Calculated properties

tetragonal InZn₂SrGe (I4mm) / r²SCAN / bulk resistivity times mean free path along the axis where the product is largest 45.9 ×10⁻¹⁶ Ω m²